* Bi2FeMoO7 in Cc: r2SCAN+rVV10 crystal density 7.80 g/cm3, formation energy ΔE_cp relative to the most competing phases 74 meV/atom, cohesive energy E_c 4.93 eV/atom